[r²SCAN] Mg₃CdO₄ [Pmm2, No. 25]: mean atomic volume = 12.2 Å3/atom
[r²SCAN+rVV10] Ba₂BiMgO₆ [Fm3̄m, No. 225]: mean atomic volume = 14.3 Å3/atom
[vdW-DF2] HgBe₃S₃Se [R3m, No. 160]: mean atomic volume = 18.9 Å3/atom
[r²SCAN] BaNiC [R3̄m, No. 166]: mean atomic volume = 20.2 Å3/atom
[HSE06] Sc₂MoAl₃ [R3̄m, No. 166]: mean atomic volume = 18.0 Å3/atom
[r²SCAN] K₂BiCu₄O₈ [P2/c, No. 13]: mean atomic volume = 14.3 Å3/atom
[r²SCAN+SOC] WN2 [R-3m]: mean atomic volume = 9.8 Å3/atom
[HSE06] SrCa₃O₄ [Cmmm, No. 65]: mean atomic volume = 14.6 Å3/atom